Computed values

At the DFT-r2SCAN level, Cu₄PdSr₂Ge₃ (P4̄m2, no. 115) shows a plasma energy of 4.46 eV, a square root of the mean-square Fermi velocity of 5.96 ×10⁵ m/s, a ρλ of 15.3 ×10⁻¹⁶ Ω m², a lowest Drude plasma frequency of 2.10 eV, a maximum plasma frequency of 5.26 eV and a ρλ product along the best axis of 11.1 ×10⁻¹⁶ Ω m².
According to r²SCAN with HSE06 band edges, Cl_F in PdZnF₆ (R3̄, no. 148) has a zero-phonon line for electron capture in charge state +1 of 2.62 eV, a Franck-Condon shift dFC for capture of an electron by a center of charge +1 of 0.39 eV, a mean phonon energy Eph for capture of an electron by the +1 charge state of 41 meV, a lower-bound estimate of the Huang–Rhys parameter S for electron trapping in charge state +1 of 9.4, a classical NMP barrier (e⁻ capture, initial charge state +1) of 3.25 eV and a vertical emission energy for radiative electron capture by the +1 state of 2.24 eV.
According to DFT-PBEsol, Al₅NiCoTi₄ (Pm, no. 6) (-1% isotropic strain within the (010) plane) has an average volume per atom of 14.9 Å³ per atom.
At the r²SCAN+rVV10 level, Sn₄AgSe₈ (R3̄m, no. 166) shows an average volume per atom of 25.9 Å³ per atom.
At the DFT-r2SCAN level, LaPtAu (Imm2) shows an average imaginary part of the interband relative permittivity (800–2500 nm) of 29.
According to r²SCAN+rVV10, a Sc₂C(0001)/TaO₂(100) junction has a W_sep of 3.04 J m⁻², a shortest interatomic distance across the interface of 2.11 angstrom and a contact potential difference Φ(Sc₂C) − Φ(TaO₂) of -0.06 eV.
According to r²SCAN+rVV10, a Bi₃Se₄(0001)/SnO(001) junction has a shortest interatomic distance across the interface of 3.75 angstrom and a dipole-induced potential shift at the interface of 0.54 eV.
At the r²SCAN0 level, bismuth oxyfluoride (R3̄m, no. 166) (pressure: 9 GPa) shows a theoretical lowest direct band-gap energy E_dir of 5.511 eV. Experimentally, BiOF (P4/nmm) at ambient pressure has a band gap of 3.4 eV.
At the r²SCAN+rVV10 level, SnPu₃Na₃Se₈ (R3̄m, no. 166) shows a magnitude of ms(Pu) with SOC of 4.56 μ_B and a net spin magnetic moment including spin–orbit interaction of 14.19 μB per formula unit.
According to DFT-HSE06, Ce3InN (Pm-3m) has a theoretical band-gap energy of 0.00 eV.
According to DFT-r2SCAN, InMgF₃ (Pm3̄m, no. 221) has a second-order elastic constant C11 of 123 GPa, a second-order elastic constant C12 of 55.8 GPa and a second-order elastic constant C44 of 42.4 GPa.
According to DFT-r2SCAN, Ti6RuZn5 (Cmmm) has a Vzz at the Ru nucleus of -1.70 ×10²¹ V/m², a Ru quadrupolar asymmetry parameter ηQ of 0.85, an unsigned quadrupole coupling constant (QCC) of Ru of 18.9 MHz and a highest zero-field quadrupole resonance frequency of the Ru nuclei of 5.12 MHz.
According to DFT-r2SCAN, PbGeP₂O₈ (C2/m, no. 12) has an electron density-of-states effective mass of 0.64 m₀, an effective density of states for electrons at T = 300 K of 1.3e+19 cm⁻³, an E_CB2 − E_CB1 of 0.51 eV, a hole effective mass of 1.9 m₀, a DOS effective mass m*_DOS (holes) of 2.6 m₀ and a 300 K effective density of valence-band states NV of 1.1e+20 cm⁻³.
At the DFT-r2SCAN level, AlIr₇ (Fm3̄m, no. 225) shows an average QTAIM charge of Ir of -0.33 e and an average QTAIM charge of Al of 2.30 e.
According to DFT-HSE06, molybdenum (Im3̄m, no. 229) (+1.6% isotropic strain within the (110) plane) has a density of states within about 0.2 eV of the Fermi energy of 0.448 states/eV per atom and an avg. Fermi velocity vF of 9.451 10⁵ m/s.
According to DFT-r2SCAN, MnGe (P213) has an unsigned quadrupole coupling constant (QCC) of Ge of 43.8 MHz and a highest zero-field quadrupole resonance frequency of the Ge nuclei of 7.26 MHz.
According to DFT-r2SCAN, KRhF4 (C2/c) has a hole mass along the b-axis of 5.4 m₀, a c-axis hole effective mass of 5.5 m₀ and a mh* (⊥ bc plane) of 25 m₀.
At the DFT-r2SCAN level, Nb2InB (P63/mmc) shows a highest Γ-point phonon frequency without LO–TO splitting of 653 1/cm.
At the DFT-r2SCAN level, Ga₂AuIrSr (P4/nmm, no. 129) shows an imaginary part of the interband dielectric function at 0.5 eV of 71, an imaginary part of the interband dielectric function at 0.75 eV of 57, an imaginary part of the interband dielectric function at 1 eV of 34, an imaginary part of the interband dielectric function at 1.25 eV of 25, an imaginary part of the interband dielectric function at 1.5 eV of 25 and an imaginary part of the interband dielectric function at 2 eV of 18.
At the DFT-HSE06 level, Au₂HPS₄ (P1, no. 1) (+3% isotropic strain within the (001) plane) shows a theoretical band-gap energy of 3.17 eV.
According to DFT-r2SCAN, Co2AuS4 (Fd-3m) has a perceptual lightness L* of 74, a redness (a*) of -3, a CIE 1976 b* coordinate of 5 and a chroma in the CIE L*a*b* colour space of 5.
At the DFT-PBEsol level, MoWTa₂ (P4mm, no. 99) shows a room-temperature resistivity of 5.1 micro-ohm cm.
According to DFT-r2SCAN, FrTa(PO4)2 (C2/m) has an effective mass of electrons of 1.50 m₀.
According to DFT-r2SCAN, amorphous Si65Sr16Ge10Mg9 oxide (remark: a learned potential made the glass) has a DC dielectric constant of 6.29.